First-principles data

Ca3Hf2PbO9 in P-3m1, No. 164
functional: DFT-HSE06
theoretical lowest direct band-gap energy E_dir: 4.730 eV

β-TeI in C2/m, sheet, 2 layers
functional: r²SCAN+D3(BJ)
theoretical lowest direct band-gap energy E_dir: 1.192 eV
expt.: bulk TeI (α, P-1): optical gap = 1.32 eV (optical)

Cd5ZnSSe5 in R3, No. 146
functional: DFT-r2SCAN
theoretical lowest direct band-gap energy E_dir: 1.282 eV

double perovskite strontium aluminum tantalate, biaxially strained by +3% in the (110) plane, cell otherwise fixed
functional: r²SCANh
theoretical lowest direct band-gap energy E_dir: 4.790 eV

GaInAs2 in Pmc2_1, No. 26
functional: r²SCAN-L
theoretical lowest direct band-gap energy E_dir: 0.197 eV
expt.: Ga0.5In0.5As (alloy, F-43m): band gap = 0.75 eV

Si7C in I-42m, No. 121
functional: DFT-PBEsol
theoretical lowest direct band-gap energy E_dir: 0.253 eV

Mg2AgCl5 in Cmcm, No. 63
functional: DFT-HSE06
theoretical lowest direct band-gap energy E_dir: 4.660 eV

CdHg2ZnTe4 in I-4, -0.8% biaxial strain in the (001) plane
functional: DFT-r2SCAN
theoretical lowest direct band-gap energy E_dir: 0.402 eV

weberite strontium pyroantimonate
functional: DFT-HSE06
theoretical lowest direct band-gap energy E_dir: 3.641 eV

BePbN2 in I-42d, No. 122
functional: LDA (VWN)
theoretical lowest direct band-gap energy E_dir: 0.270 eV

CdO in Pm-3n
functional: DFT-r2SCAN
theoretical lowest direct band-gap energy E_dir: 0.590 eV
expt.: CdO (Fm-3m): smallest direct gap = 2.3 eV (approximate)

CaNa2S2 in P-3m1, No. 164
functional: B1WC
theoretical lowest direct band-gap energy E_dir: 4.048 eV